tetragonal Au2PdIn (space group #123), (111)-oriented surface, Au2PdIn-terminated, with Au2PdIn beneath | r2SCAN | surface energy: 0.84 J/m²
MgHg4Te5 (space group I-4m2) | r2SCAN+rVV10 | elastic constant (C11): 64.6 GPa | elastic constant (C12): 25.3 GPa | elastic constant (C13): 37.0 GPa | elastic constant (C33): 51.1 GPa | elastic constant (C44): 19.3 GPa | elastic constant (C66): 7.5 GPa